Simulation summary

## monoclinic Ga3Y4BN8 [#6]
PET-OMat-S (machine-learned potential) results
unit cell volume (Z = 1): 237.3 Å³

## rhombohedral Co3MnLi4O8 [#166]
DFT-PBE results
unit cell volume (hexagonal axes): 399.8 Å³
number of atoms in the cell: 48

## Zn6TeS5 [P31m]
PET-OMAD-S (machine-learned potential) results
unit cell volume (Z = 1): 246.0 Å³
volume per atom: 20.50 Å³

## hexagonal AuSrP [#194]
DFT-r2SCAN results
unit cell volume (Z = 2): 139.0 Å³

## rhombohedral ReFe3TiSc [#160]
MACE-MPA-0 (machine-learned potential) results
remark: not the ground state
unit cell volume (hexagonal axes, 18 atoms): 259.2 Å³
volume per atom: 14.40 Å³

## Pb2HfTaO6 [P4/mmm]
DFT-PBEsol results
unit cell volume (10 atoms): 135.5 Å³

## hexagonal GaPt2Y [#194]
SevenNet-l3i5 (machine-learned potential) results
unit cell volume (8 atoms): 152.7 Å³

## tetragonal GaAlP2 [#115]
MS2 results
unit cell volume (4 atoms): 82.45 Å³

## Ca2MgAuN [P4/mmm]
optB86b-vdW results
unit cell volume: 98.54 Å³
number of atoms in the cell: 5

## Y3BiO6 [Pm]
r2SCAN+rVV10 results
unit cell volume (Z = 3): 427.5 Å³

## monoclinic TcSn3Hg4Ag8Se16 [#8]
r2SCAN+rVV10 results
unit cell volume: 1739 Å³
number of formula units Z: 2

## tetragonal SnGa4Ba4Se12 [#114]
r2SCAN+D3 results
unit cell volume (Z = 2): 1213 Å³

## cubic InTa3 [#225]
DFT-PBE results
unit cell volume (Z = 4): 302.6 Å³
volume per atom: 18.91 Å³

## MgZnHgO3 [P2/m]
DFT-PBEsol results
unit cell volume: 142.3 Å³
number of formula units Z: 2
volume per atom: 11.86 Å³

## orthorhombic AuFrSe [#63]
MS1 results
unit cell volume (Z = 4): 510.4 Å³

## hexagonal AgCsTe [#194]
DFT-r2SCAN results
unit cell volume: 227.0 Å³
number of atoms in the cell: 6

## trigonal AlYScN3 [#156]
DFT (LDA) results
unit cell volume (Z = 1): 65.56 Å³
volume per atom: 10.93 Å³

## orthorhombic Au2Tl2Se3S [#38]
DFT-HSE06 results
unit cell volume: 444.9 Å³
number of formula units Z: 2

## tetragonal Al2CuAgS4 [#121]
HISS results
unit cell volume: 316.5 Å³
number of atoms in the cell: 16

## Ni2PAsS2 [P21]
SevenNet-l3i5 (machine-learned potential) results
unit cell volume (12 atoms): 177.0 Å³
volume per atom: 14.75 Å³

## tetragonal In3HfSc2 [#123]
DFT-r2SCAN results
unit cell volume (Z = 1): 131.1 Å³
volume per atom: 21.86 Å³

## trigonal diindium selenide (In2Se) [#164]
TM results
unit cell volume (Z = 1): 77.03 Å³

## orthorhombic HfNb2Si6 [#21]
revPBE results
unit cell volume (Z = 2): 276.4 Å³
volume per atom: 15.36 Å³

## BaHfV2O7 [Imma]
DFT-PBEsol results
unit cell volume: 525.6 Å³
number of formula units Z: 4